DFT results

| Crystal | Space group | Method | Remark | Magnetic moment [μB/formula unit] |
|---|---|---|---|---|
| CaIrO3 | C2/m | r²SCAN | the magnetic order is undecided | 0.19 |
| PbCdNiF6 | P-31c | r2SCAN+U | - | 0.00 |
| Ba2NbMoO6 | Fm-3m, cubic | PBEsol | not the ground state | 0.35 |
| HoH2O2Cl | P2_1/m, monoclinic | mBEEF | other calculations of this phase find no net moment | 4.00 |
| NiO | R-3m, rhombohedral | PW91 | - | 0.00 |
| SrV2O5 | Pmmn, orthorhombic | r2SCAN+U | - | 0.00 |
| CoRh | Pnma, orthorhombic | r2SCAN+rVV10 | another spin order may be lower | 2.92 |
| CaN4 | Cmmm, orthorhombic | r²SCAN | - | 0.00 |
| CaMn2O4 | P21/m | r2SCAN+U+rVV10 | - | 0.00 |
| Sc3Ni2Al4 | P-6, hexagonal | r²SCAN | - | 0.00 |
| Ba3ZnGe2 | Pnma, orthorhombic | r²SCAN | - | 0.00 |
| LiTi2V3O8 | R-3m, rhombohedral | r2SCAN+U | the magnetic order is undecided | 2.17 |
| Sr2NiH4 | Pnma, orthorhombic | r²SCAN | - | 0.00 |
| RhPt7Bi2Sb2 | I4/mmm, tetragonal | r²SCAN | - | 0.00 |
| ZrW2O6 | P42/mnm | r²SCAN | - | 0.00 |
| Fe2CoGe | P4/mmm | r²SCAN | - | 7.31 |
| BaZn3Al2 | Pnma, orthorhombic | LDA | - | 0.00 |
| Na2SrHgF8 | P2/m, monoclinic | r²SCAN | - | 0.00 |
| NiVTe2 | P-3m1, trigonal | r²SCAN | - | 0.00 |
| NaYMnBr6 | P-31c, trigonal | r2SCAN+U+rVV10 | - | 0.00 |
| AlZrF7 | Cmme, orthorhombic | r²SCAN | - | 0.00 |
| Np2Rh2Al | P4/mbm, tetragonal | r²SCAN | another spin order may be lower | 6.92 |
| NbNi6Al | P4/mmm, tetragonal | r²SCAN | - | 0.00 |
| Fe2PtPd | Pmmm, orthorhombic | revPBE | another spin order may be lower | 6.52 |
| LiBH4 | F-43m, cubic | r2SCAN+rVV10 | - | 0.00 |
| MnCo | Cm | r²SCAN | - | 0.00 |
| InGaTeO6 | P321, trigonal | r²SCAN | - | 0.00 |
| Y2Pt2Pb | P4/mbm, tetragonal | r²SCAN | - | 0.00 |
| ReMn2Ir3 | P4/mmm, tetragonal | r²SCAN | - | 0.89 |
| LiLaAl3 | I4mm | r²SCAN | - | 0.00 |
| SrPb3S4 | Cmmm, orthorhombic | HSE06+D3 | - | 0.00 |
| Pt2Ni3 | R-3m, rhombohedral | HISS | other calculations of this phase find no net moment | 4.07 |